Calculated properties

formula  symmetry  system  method  bulk modulus [GPa]  experimental value
TaPd2Al  P63/mmc  -  PET-OMAD-S (machine-learned potential)  188  -
Ba2Ag2SeTeF2  P4mm  -  GGA-PBEsol  52  -
Cs4Fe2O5  C2/c  -  r2SCAN+U  35  -
BaNiF6  R-3  -  GGA-PBEsol  31  -
CoP4O12  P-1  -  r2SCAN+U  14  -
Hf6FeCo  Amm2  -  r²SCAN  117  -
CsSc16N16  Cmmm  -  r²SCAN  81  -
In4Al2PAs5  P3m1  -  PET-OMat-S+D3(BJ) (machine-learned potential)  61  -
WCrSi2  P4mm  -  r²SCAN  242  -
WBe12  I4/mmm  -  r²SCAN  149  -
K4CoMo3O12  P-1  -  r2SCAN+U  28  -
CrVO2(OH)2  C2/m  -  r2SCAN+U+rVV10  131  -
tephroite (Mn2SiO4)  -  -  vdW-DF3-opt2  123  bulk modulus = 131 GPa (olivine)
Mo3Pd  Pm-3n  at the lattice parameters of Nb3Pd  r²SCAN  145  -
KCa2LaF8  I4/mmm  -  r²SCAN  75  -
Ti3Si  P4_2/n  -  r²SCAN  132  -
Er2NiSn6  Cmmm  -  r²SCAN  71  -
TiNb2C2  C2/c  -  r²SCAN  211  -
ScZrSi2As2  P4mm  -  GGA-PBEsol  112  -
Y5Bi4Te  I4/m  -  r2SCAN+rVV10  62  -
Zr4MnRh3  P4/mmm  -  r²SCAN  140  -
CaLaAu4  Imm2  -  r²SCAN  79  -
Zr3Au4Al2  C2/m  -  r²SCAN  137  -
Mg3Ni4P4  Immm  -  r²SCAN  139  -
Mg6CuAg  I4/mmm  -  PET-OMat-S (machine-learned potential)  44  -
Ag2F5  C2/m  -  r²SCAN  31  -
AgSb2F11  I4/mcm  -  r²SCAN  30  -
Ti5Pd4In  Pmmm  -  r²SCAN  146  -
NaMnCl3  R-3  -  r2SCAN+U+rVV10  34  -
ScPdPtZn  I-4m2  -  r²SCAN  156  -
Zn2(O2)(SeO4)2  P2_1/c  -  r²SCAN  22  -
CaAl2SiSn  P3m1  -  PET-OMAD-S (machine-learned potential)  51  -